- trigonal BaSrMg<sub>2</sub>Sn<sub>2</sub> (P-3m1): r²SCAN tin electric field gradient (V<sub>zz</sub>) 0.36 ×10²¹ V/m², Sn-site field-gradient asymmetry parameter 0.00
- orthorhombic Rb<sub>3</sub>TiF<sub>8</sub> (Cmcm): r²SCAN titanium electric field gradient (V<sub>zz</sub>) 0.90 ×10²¹ V/m², Ti-site field-gradient asymmetry parameter 0.25, abs(C<sub>Q</sub>) for Ti 5.39 MHz, highest pure quadrupole resonance frequency of titanium 1.15 MHz
- vacancy-ordered double perovskite Rb<sub>2</sub>PtBr<sub>6</sub>: r2SCAN+rVV10 rubidium electric field gradient (V<sub>zz</sub>) 0.00 ×10²¹ V/m², platinum electric field gradient (V<sub>zz</sub>) 0.00 ×10²¹ V/m², bromine electric field gradient (V<sub>zz</sub>) 56.0 ×10²¹ V/m², Br-site field-gradient asymmetry parameter 0.00, abs(C<sub>Q</sub>) for Br 418 MHz, highest pure quadrupole resonance frequency of bromine 209 MHz
- orthorhombic Co<sub>8</sub>Ge<sub>2</sub>B<sub>3</sub> (Pmmn): r²SCAN germanium electric field gradient (V<sub>zz</sub>) 12.0 ×10²¹ V/m², Ge-site field-gradient asymmetry parameter 0.43, abs(C<sub>Q</sub>) for Ge 56.9 MHz, highest pure quadrupole resonance frequency of germanium 9.34 MHz
- monoclinic Mg<sub>2</sub>Rh<sub>3</sub>In<sub>5</sub> (C2/c): r²SCAN magnesium electric field gradient (V<sub>zz</sub>) 1.88 ×10²¹ V/m², Mg-site field-gradient asymmetry parameter 0.63, abs(C<sub>Q</sub>) for Mg 9.05 MHz, highest pure quadrupole resonance frequency of magnesium 2.55 MHz
- Fr2AgCmCl6 (Fm-3m): r2SCAN+rVV10 francium electric field gradient (V<sub>zz</sub>) 0.00 ×10²¹ V/m², silver electric field gradient (V<sub>zz</sub>) 0.00 ×10²¹ V/m², electric field gradient V<sub>zz</sub> at Cm 0.00 ×10²¹ V/m², chlorine electric field gradient (V<sub>zz</sub>) 5.37 ×10²¹ V/m², Cl-site field-gradient asymmetry parameter 0.00, abs(C<sub>Q</sub>) for Cl 10.6 MHz
- hexagonal Y<sub>3</sub>Mg<sub>3</sub>PtCuAu (P-6): r²SCAN copper electric field gradient (V<sub>zz</sub>) 0.79 ×10²¹ V/m², Cu-site field-gradient asymmetry parameter 0.00, abs(C<sub>Q</sub>) for Cu 4.23 MHz, highest pure quadrupole resonance frequency of copper 2.11 MHz
- tetragonal Sc<sub>8</sub>Sb (I4/mmm): r²SCAN antimony electric field gradient (V<sub>zz</sub>) -3.71 ×10²¹ V/m², Sb-site field-gradient asymmetry parameter 0.00, abs(C<sub>Q</sub>) for Sb 48.8 MHz, highest pure quadrupole resonance frequency of antimony 14.6 MHz
- tetragonal Fe<sub>4</sub>Pt<sub>5</sub>Ag (P4/mmm): r²SCAN silver electric field gradient (V<sub>zz</sub>) -2.00 ×10²¹ V/m², Ag-site field-gradient asymmetry parameter 0.00
- MnWO4 (C2/c): r2SCAN+U+rVV10 manganese electric field gradient (V<sub>zz</sub>) -4.14 ×10²¹ V/m², Mn-site field-gradient asymmetry parameter 0.70, abs(C<sub>Q</sub>) for Mn 33.0 MHz, highest pure quadrupole resonance frequency of manganese 9.17 MHz, tungsten electric field gradient (V<sub>zz</sub>) -34.3 ×10²¹ V/m², W-site field-gradient asymmetry parameter 0.43
- trigonal RbTlIrF<sub>6</sub> (P-31c): r²SCAN rubidium electric field gradient (V<sub>zz</sub>) 1.86 ×10²¹ V/m², Rb-site field-gradient asymmetry parameter 0.02, abs(C<sub>Q</sub>) for Rb 6.00 MHz, highest pure quadrupole resonance frequency of rubidium 3.00 MHz, Tl-site field-gradient asymmetry parameter 0.54
- Ni4ZnIn (C2/m): r²SCAN zinc electric field gradient (V<sub>zz</sub>) 3.36 ×10²¹ V/m², Zn-site field-gradient asymmetry parameter 0.03, abs(C<sub>Q</sub>) for Zn 9.92 MHz, highest pure quadrupole resonance frequency of zinc 2.98 MHz, indium electric field gradient (V<sub>zz</sub>) 5.32 ×10²¹ V/m², In-site field-gradient asymmetry parameter 0.98
- orthorhombic SrRu<sub>2</sub>Ga<sub>5</sub> (Immm): r²SCAN strontium electric field gradient (V<sub>zz</sub>) 4.96 ×10²¹ V/m², Sr-site field-gradient asymmetry parameter 0.16, abs(C<sub>Q</sub>) for Sr 36.6 MHz, highest pure quadrupole resonance frequency of strontium 6.09 MHz, ruthenium electric field gradient (V<sub>zz</sub>) -5.16 ×10²¹ V/m², Ru-site field-gradient asymmetry parameter 0.83
- orthorhombic RbVSe<sub>2</sub> (Fddd): r2SCAN+rVV10 rubidium electric field gradient (V<sub>zz</sub>) 1.80 ×10²¹ V/m², Rb-site field-gradient asymmetry parameter 0.30, abs(C<sub>Q</sub>) for Rb 5.81 MHz, highest pure quadrupole resonance frequency of rubidium 2.95 MHz, selenium electric field gradient (V<sub>zz</sub>) -4.97 ×10²¹ V/m², Se-site field-gradient asymmetry parameter 0.12
- monoclinic YBiO<sub>3</sub> (C2/m): r²SCAN yttrium electric field gradient (V<sub>zz</sub>) -6.11 ×10²¹ V/m², Y-site field-gradient asymmetry parameter 0.13, bismuth electric field gradient (V<sub>zz</sub>) -53.9 ×10²¹ V/m², Bi-site field-gradient asymmetry parameter 0.29, abs(C<sub>Q</sub>) for Bi 550 MHz, highest pure quadrupole resonance frequency of bismuth 91.1 MHz
- tetragonal BaPbF<sub>4</sub> (P4/mmm): r²SCAN barium electric field gradient (V<sub>zz</sub>) -4.24 ×10²¹ V/m², Ba-site field-gradient asymmetry parameter 0.00, abs(C<sub>Q</sub>) for Ba 24.2 MHz, highest pure quadrupole resonance frequency of barium 12.1 MHz, lead electric field gradient (V<sub>zz</sub>) 2.90 ×10²¹ V/m², Pb-site field-gradient asymmetry parameter 0.00
- trigonal Ba<sub>3</sub>SrTa<sub>2</sub>O<sub>9</sub> (P-3m1): r²SCAN strontium electric field gradient (V<sub>zz</sub>) -7.93 ×10²¹ V/m², Sr-site field-gradient asymmetry parameter 0.00, abs(C<sub>Q</sub>) for Sr 58.5 MHz, highest pure quadrupole resonance frequency of strontium 9.75 MHz, tantalum electric field gradient (V<sub>zz</sub>) 7.82 ×10²¹ V/m², Ta-site field-gradient asymmetry parameter 0.00
- orthorhombic Ce<sub>4</sub>OS<sub>4</sub>Cl<sub>2</sub> (Cmc2<sub>1</sub>): r²SCAN oxygen electric field gradient (V<sub>zz</sub>) 1.25 ×10²¹ V/m², O-site field-gradient asymmetry parameter 0.11, abs(C<sub>Q</sub>) for O 0.772 MHz, highest pure quadrupole resonance frequency of oxygen 0.231 MHz, chlorine electric field gradient (V<sub>zz</sub>) -2.40 ×10²¹ V/m², Cl-site field-gradient asymmetry parameter 0.26
- hexagonal LaNi<sub>2</sub>Al<sub>9</sub> (P6/mmm): r²SCAN lanthanum electric field gradient (V<sub>zz</sub>) -1.64 ×10²¹ V/m², La-site field-gradient asymmetry parameter 0.00, abs(C<sub>Q</sub>) for La 8.17 MHz, highest pure quadrupole resonance frequency of lanthanum 1.75 MHz, nickel electric field gradient (V<sub>zz</sub>) -2.20 ×10²¹ V/m², Ni-site field-gradient asymmetry parameter 0.00
- orthorhombic Tl<sub>2</sub>PbNiF<sub>6</sub> (Pmmn): r2SCAN+U thallium electric field gradient (V<sub>zz</sub>) -1.81 ×10²¹ V/m², Tl-site field-gradient asymmetry parameter 0.03, lead electric field gradient (V<sub>zz</sub>) -8.26 ×10²¹ V/m², Pb-site field-gradient asymmetry parameter 0.88, nickel electric field gradient (V<sub>zz</sub>) 0.40 ×10²¹ V/m², Ni-site field-gradient asymmetry parameter 0.06
- tetragonal RuPtAg (P4/nmm): r²SCAN ruthenium electric field gradient (V<sub>zz</sub>) -0.69 ×10²¹ V/m², Ru-site field-gradient asymmetry parameter 0.00, silver electric field gradient (V<sub>zz</sub>) -0.89 ×10²¹ V/m², Ag-site field-gradient asymmetry parameter 0.00
- hexagonal FeAsO<sub>4</sub> (P6<sub>4</sub>22): r2SCAN+U iron electric field gradient (V<sub>zz</sub>) 2.72 ×10²¹ V/m², Fe-site field-gradient asymmetry parameter 0.65, arsenic electric field gradient (V<sub>zz</sub>) 0.66 ×10²¹ V/m², As-site field-gradient asymmetry parameter 0.94, abs(C<sub>Q</sub>) for As 4.96 MHz, highest pure quadrupole resonance frequency of arsenic 2.82 MHz
- triclinic LiV(PO<sub>4</sub>)F (P-1): r2SCAN+U lithium electric field gradient (V<sub>zz</sub>) 0.119 ×10²¹ V/m², Li-site field-gradient asymmetry parameter 0.30, abs(C<sub>Q</sub>) for Li 0.115 MHz, highest pure quadrupole resonance frequency of lithium 0.058 MHz, phosphorus electric field gradient (V<sub>zz</sub>) -1.38 ×10²¹ V/m², P-site field-gradient asymmetry parameter 0.23
- hexagonal Sr<sub>4</sub>Rh<sub>2</sub>CuZn (P-6m2): r2SCAN+rVV10 copper electric field gradient (V<sub>zz</sub>) 2.84 ×10²¹ V/m², Cu-site field-gradient asymmetry parameter 0.00, abs(C<sub>Q</sub>) for Cu 15.1 MHz, highest pure quadrupole resonance frequency of copper 7.55 MHz, zinc electric field gradient (V<sub>zz</sub>) 7.71 ×10²¹ V/m², Zn-site field-gradient asymmetry parameter 0.00